Simulation summary

| formula | symmetry | system | theory | a-axis lattice thermal conductivity of a single 100 nm grain [W/(m K)] | lattice thermal conductivity along the b axis within a single 100 nm grain [W/(m K)] | κ$_{L}$ ∥ c (within one 100 nm grain) [W/(m K)] |
|---|---|---|---|---|---|---|
| MgCoSiO4 | Pnma | at 600 K | r2SCAN+U | 2.1 | 3.6 | 3.7 |
| hexagonal LuGaO$_{3}$ | P6$_{3}$cm | at 300 K | r²SCAN | 6.8 | 6.8 | 6.5 |
| monoclinic Ca$_{3}$Ga$_{2}$N$_{4}$ | C2/c | at 600 K | r²SCAN | 2.0 | 2.1 | 2.4 |
| orthorhombic Co$_{2}$Mn$_{3}$O$_{8}$ | Pmn2$_{1}$ | at 300 K | r2SCAN+U | 12 | 12 | 5.1 |
| orthorhombic SrScO(BO$_{3}$) | Pnma | at 600 K | r²SCAN | 1.9 | 3.5 | 1.9 |
| trigonal Yb$_{2}$O$_{2}$S | P$\bar{3}$m1 | at 600 K | r²SCAN | 5.8 | 5.8 | 2.4 |
| β-FeP$_{4}$ | - | at 600 K | r²SCAN | 16 | 13 | 12 |
| orthorhombic ErCrO$_{3}$ | - | at 600 K | r2SCAN+U | 3.3 | 3.0 | 3.0 |